Computed values

With DFT-r2SCAN, we obtain for monoclinic Ba₂LaThO₆ in #14 an electronic density of states N(EF) with SO coupling of 0.43 per eV per atom. Calculations on tetragonal K₂TiBr₂Cl₄ in #139 with r2SCAN+rVV10 yield an average volume per atom of 26.9 Å³ per atom. With Boltzmann transport at a constant relaxation time (r2SCAN's bands fitted to HSE06's, with spin-orbit coupling), we obtain for monoclinic HfTeS in #10 (temperature: 600, bands: hse06, doping: 20) an n-type Seebeck coefficient S (CRTA, n = 10²⁰ cm⁻³, T = 600 K) of -188 uV/K, an electron m*_cond at n = 10²⁰ cm⁻³ and 600 K of 0.65 mₑ, an n-type Fermi surface complexity factor Nv*K* at 10²⁰ cm⁻³ and 600 K of 3.4, a peak thermoelectric power factor (PF) for electrons at 600 K with a constant relaxation time of 10 fs of 29.1 μW/(cm K²), an n-type PF_max (best axis, 600 K, τ = 10 fs) of 64.5 μW/(cm K²) and a thermoelectric power factor (PF) anisotropy ratio, best/worst axis, with electron doping optimized for the best axis (T = 600 K) of 23.0. With r2SCAN+U, we obtain for monoclinic Fe₇Ti₃O₁₅ in #9 a formation enthalpy of -2.21 eV per atom. Calculations on a neutral Sc interstitial in ScMnAsO in P4/nmm (32-atom cell) with HISS yield a largest on-site spin moment of 4.249 Bohr magnetons. With r2SCAN with HSE06 band edges, we obtain for S on Ge's site in diamond-cubic Ge in Fd-3m (remark: further charges may be stable) an emission FWHM at 300 K for hole capture in charge state 0 of 0.19 eV. With r2SCAN+rVV10 shifted to the HSE06 gap, we obtain for rock-salt BaS in Fm-3m a direct absorption edge (α = 10 μm⁻¹) of 3.53 eV, an absorption coefficient at 589 nm from direct transitions of 0.00 per μm and a η_max of an ideal 0.5 μm thick solar cell (direct transitions only) of 2.4 %. Calculations on trigonal BaMnRhO₆ in #149 (at 600 kelvin) with DFT-r2SCAN yield a phonon frequency below which 50% of the heat is carried of 68 cm-1 and a phonon frequency below which 90% of the heat is carried of 293 cm-1. Calculations on amorphous Si19Ge6Te40.5Se34.5 with a learned potential yield a mass density ρm of 4.180 g/cm^3, an atomic density (N) of 28.406 atoms/nm³ and a mean number of nearest neighbours per atom of 2.534. Calculations on hexagonal MgCN₂ (magnesium cyanamide) in #194 with DFT-r2SCAN yield a ratio of bulk to shear moduli (K/G) of 3.49, a speed of sound (longitudinal) of 7.72 km/s, a transverse sound velocity of 3.52 km/s, an average elastic wave velocity vm of 3.96 km/s, a Debye temperature of 533 K and a minimal lattice thermal conductivity (k_min) of 1.7 W m-1 K-1. Calculations on orthorhombic Mn₂TiS₄ in #74 with DFT-r2SCAN yield a manganese 3d density of states at the Fermi energy per eV per manganese atom of 0.14, a titanium 3d density of states at the Fermi energy per eV per titanium atom of 0.59 and a sulfur 3p density of states at the Fermi energy per eV per sulfur atom of 0.10. Calculations on cubic Tl₃TaSe₄ (thallium tantalum selenide) in #217 with r2SCAN+rVV10 yield a theoretical minimum direct band gap of 2.42 eV and a theoretical SOC-corrected band gap of 2.00 eV. With r2SCAN+rVV10, we obtain for a-C-B-Si (38 at.% B and 19 at.% Si, balance C, 2.527 g/cm3) (remark: a learned potential made the glass; this method failed its lab check; its conductivities tend to be low) a κAF at 300 K of 1.50 W m-1 K-1 and a thermal diffusivity coefficient at 300 K of 0.686 mm²/s. With DFT-r2SCAN, we obtain for LiFe3Ni3SiP3 in P-6m2 a bulk modulus K of 140 GPa. Calculations on hexagonal TiTaGe in #189 with DFT-r2SCAN yield a single-crystal elastic constant C11 of 291 GPa, a single-crystal elastic constant C12 of 116 GPa, a single-crystal elastic constant C13 of 138 GPa, a single-crystal elastic constant C33 of 257 GPa and a single-crystal elastic constant C44 of 108 GPa. Calculations on Pb2MnOsO8 in Cmmm with DFT-r2SCAN yield an average volume per atom of 12.4 Å³ per atom.